Zr2AsN2 in P-3m1 was studied in a learned potential, harmonic, at constant volume, without any electrons' part, on a structure that the potential relaxed and DFT didn't, where its harmonic heat capacity at 298 K by a learned potential equals 99.0 J/(mol K).

In7Ag8Cs16BrCl48 in I4/mmm was studied in a learned potential, harmonic, at constant volume, on a structure that the potential relaxed and DFT didn't, where its harmonic heat capacity at 298 K by a learned potential equals 1920 J/(mol K).

Within PET-MAD, harmonic, at constant volume, on a structure that the potential relaxed and DFT didn't, Hf2SiO6 in P2/c is found to have a harmonic heat capacity at 298 K by a learned potential of 157.5 J/(mol K).

Within a learned potential, harmonic, at constant volume, without any electrons' part, on a structure that the potential relaxed and DFT didn't, ZnHgCa2S4 in I-42m is found to have a harmonic heat capacity at 298 K by a learned potential of 183.2 J/(mol K).

HfSc5N5 in C2/m (element: N) was studied in a learned potential, harmonic, at constant volume, without any electrons' part, on a structure that the potential relaxed and DFT didn't, where its harmonic heat capacity at 298 K by a learned potential equals 210 J/(mol K).

Within a learned potential, harmonic, at constant volume, without any electrons' part, on a structure that the potential relaxed and DFT didn't, PbSrO3 in R-3 is found to have a harmonic heat capacity at 298 K by a learned potential of 103.5 J/(mol K).

CdGe2Te2I2 in P-3m1 was studied in a learned potential, harmonic, at constant volume, without any electrons' part, on a structure that the potential relaxed and DFT didn't, where its harmonic heat capacity at 298 K by a learned potential equals 170.8 J/(mol K).

Within PET-OMat, harmonic, at constant volume, on a structure that the potential relaxed and DFT didn't, Mn2Y2O5 in P-3m1 is found to have a harmonic heat capacity at 298 K by a learned potential of 188.1 J/(mol K).

Within PET-MAD, harmonic, at constant volume, on a structure that the potential relaxed and DFT didn't, TiZr2N4 in Pnma is found to have a harmonic heat capacity at 298 K by a learned potential of 128.8 J/(mol K).

LuBaO2H in P31 was studied in a learned potential, harmonic, at constant volume, without any electrons' part, on a structure that the potential relaxed and DFT didn't, where its harmonic heat capacity at 298 K by a learned potential equals 95.0 J/(mol K).

CaCu3Sn4O12 in Im-3 was studied in a learned potential, harmonic, at constant volume, without any electrons' part, on a structure that the potential relaxed and DFT didn't, where its harmonic heat capacity at 298 K by a learned potential equals 378 J/(mol K).

Within PET-OMat, harmonic, at constant volume, on a structure that the potential relaxed and DFT didn't, CoHfSnO6 in P321 is found to have a harmonic heat capacity at 298 K by a learned potential of 170.1 J/(mol K).